{"formula": "monoclinic Sr2V2O7", "sg": "C2/m", "case": "W on the vanadium site", "xc": "r²SCAN with HSE06 band edges", "ZPL energy for hole capture by the 0 charge state [eV]": 3.81, "reorganization energy for hole capture by the q = 0 defect [eV]": 1.09, "⟨ħω⟩ (h⁺ capture, initial q = 0) [meV]": 76, "ΔEb (classical, nonradiative hole capture, q = 0) [eV]": 1.69, "luminescence band maximum for radiative capture of a hole by the defect with charge 0 [eV]": 2.71, "emission bandwidth at 300 K for hole capture by a center of charge 0 [eV]": 0.72}
{"formula": "In0.25Al0.0625Ga0.6875As/In0.5625Al0.4375As0.6875P0.3125, (110) orientation, at the in-plane lattice constant of InP", "xc": "HSE06 + SOC", "conduction band step from In0.25Al0.0625Ga0.6875As to In0.5625Al0.4375As0.6875P0.3125 [eV]": 0.486, "valence band step from In0.5625Al0.4375As0.6875P0.3125 to In0.25Al0.0625Ga0.6875As [eV]": 0.349, "computed band gap Eg of In0.25Al0.0625Ga0.6875As [eV]": 0.636, "computed band gap Eg of In0.5625Al0.4375As0.6875P0.3125 [eV]": 1.472}